Crystal  Symmetry  Theory  Remark  Result
cubic BaZr3O4F6  Fm-3m  r²SCAN  -  Bader volume averaged over Ba sites 21.3 Å^3; Bader volume averaged over Zr sites 9.6 Å^3; Bader volume averaged over O sites 11.3 Å^3; Bader volume averaged over F sites 12.0 Å^3
monoclinic TiSnF6  C2/c  r²SCAN  without LO-TO splitting  highest phonon wavenumber at q = 0 (without LO–TO splitting) 638 1/cm
LaFe2Sn2  I4/mmm  r²SCAN  -  computed energy band gap 0.00 eV
In (110) deposited on HfO2 (010) (Pbca), coincidence cell 2  -  r2SCAN+rVV10  -  shortest interatomic distance across the interface 2.26 Å; interfacial dipole energy -0.168 eV